Calculated properties

1. Ag3Mn3TiS8 [R-3m]: DFT-r2SCAN S_vib at 50 K 76 J/(mol K), S_vib at 100 K 198 J/(mol K), S_vib at 200 K 396 J/(mol K), S_vib at 298 K 531 J/(mol K), S_vib at 600 K 784 J/(mol K), S_vib at 1000 K 974 J/(mol K)
2. NiS2, (100) film, about 9 Å thick: PBEsol+DMFT electronic specific heat coefficient 10.947 mJ/(mol K²)
3. Y(SeO4)F [C2/m]: DFT-r2SCAN heat capacity at 50 K and constant volume 26.6 J/(mol K), heat capacity at 100 K and constant volume 63.7 J/(mol K), heat capacity at 200 K and constant volume 108.5 J/(mol K), heat capacity at 298 K and constant volume 130.9 J/(mol K), heat capacity at 600 K and constant volume 158.9 J/(mol K), heat capacity at 1000 K and constant volume 168.7 J/(mol K)
4. calcium cadmium oxide Ca2CdO3 [P-3m1]: DFT-PBEsol lowest zone-center optical phonon frequency (negative if imaginary) 108.7 cm-1, mean linear thermal expansivity at 300 K 11.98 ×10⁻⁶ K⁻¹, in-plane (⊥ c) coefficient of linear thermal expansion at 300 K 11.11 ×10⁻⁶ K⁻¹, αc at 300 K 13.73 ×10⁻⁶ K⁻¹, overall Grueneisen parameter (T = 300 K) 1.677, heat capacity Cp at 300 K 130.80 J/(mol K)
5. zinc germanium phosphide (ZnGeP2) [P-4m2]: DFT-r2SCAN heat capacity at 50 K and constant volume 18.8 J/(mol K), heat capacity at 100 K and constant volume 44.4 J/(mol K), heat capacity at 200 K and constant volume 75.6 J/(mol K), heat capacity at 298 K and constant volume 87.2 J/(mol K), heat capacity at 600 K and constant volume 96.4 J/(mol K), heat capacity at 1000 K and constant volume 98.4 J/(mol K); vs observed: ZnGeP2 (I-42d): heat capacity = 92.8 J/(mol K) (single crystal)
6. platinum palladium germanide PtPdGe2 [Pmn2_1], (001) biaxial strain, ε = +1.5%: PBEsol+DMFT electronic specific heat coefficient 2.380 mJ/(mol K²)
7. 6H-PuAl3: DFT-r2SCAN E_hull 7 meV atom⁻¹, cohesive energy 3.88 eV atom⁻¹, electronic density of states at the Fermi level N(EF) 0.80 per eV per atom, unrenormalized Sommerfeld coefficient γ0 7.48 mJ/(mol K²), ρ_calc 7.01 g/cm³, SOC-corrected formation energy -0.390 eV atom⁻¹; vs observed: density = 6.894 g/cm³ (hexagonal, form stable below 1188 K, X-ray density), formation enthalpy = -35.4 kcal/mol (298 K)
8. tantalum vanadium phosphide TaVP [Pnma]: DFT-r2SCAN E_hull 0.0 meV atom⁻¹, cohesive energy 6.25 eV atom⁻¹, electronic density of states at the Fermi level N(EF) 0.57 per eV per atom, unrenormalized Sommerfeld coefficient γ0 4.05 mJ/(mol K²), ρ_calc 10.55 g/cm³, SOC-corrected formation energy -0.911 eV atom⁻¹
9. kesterite Ag2ZnSiSe4: r²SCAN+rVV10, harmonic ω_upper/ω_lower of the lowest phonon gap (r2SCAN, 1 if none) 1.66, zero-point energy (r2SCAN) 29.5 meV atom⁻¹, r2SCAN vibrational entropy at 298 K 317.6 J/(mol K)
10. Mg7In2Ga2 intermetallic [C2/m]: DFT-r2SCAN E_hull 71 meV atom⁻¹, cohesive energy 2.12 eV atom⁻¹, electronic density of states at the Fermi level N(EF) 0.32 per eV per atom, unrenormalized Sommerfeld coefficient γ0 8.5 mJ/(mol K²), ρ_calc 3.73 g/cm³
11. Ce2YRu2 intermetallic [C2/c]: DFT-r2SCAN E_hull 12 meV atom⁻¹, cohesive energy 5.36 eV atom⁻¹, electronic density of states at the Fermi level N(EF) 1.07 per eV per atom, unrenormalized Sommerfeld coefficient γ0 12.60 mJ/(mol K²), ρ_calc 8.39 g/cm³
12. cesium magnesium fluoride (CsMgF3) [Pm-3m]: r²SCAN, quasi-harmonic to first order, at constant pressure, with the electrons' part, if any Cp(300 K) from r2SCAN 116.5 J/(mol K)
13. vanadium telluride V2Te9 [C2/c]: r²SCAN+rVV10 heat capacity at 50 K and constant volume 135 J/(mol K), heat capacity at 100 K and constant volume 209 J/(mol K), heat capacity at 200 K and constant volume 253 J/(mol K), heat capacity at 298 K and constant volume 264 J/(mol K), heat capacity at 600 K and constant volume 272 J/(mol K), heat capacity at 1000 K and constant volume 274 J/(mol K)
14. Y3Rh2AuIn3 [P-62m]: PBEsol+DMFT electronic specific heat coefficient 14.400 mJ/(mol K²)
15. Rh2Al5 intermetallic [P6_3/mmc]: DFT-r2SCAN E_hull 0.0 meV atom⁻¹, cohesive energy 4.92 eV atom⁻¹, electronic density of states at the Fermi level N(EF) 0.08 per eV per atom, unrenormalized Sommerfeld coefficient γ0 1.40 mJ/(mol K²), ρ_calc 5.35 g/cm³
16. RhNi6Au intermetallic [P4/mmm]: PBEsol+DMFT electronic specific heat coefficient 74.480 mJ/(mol K²)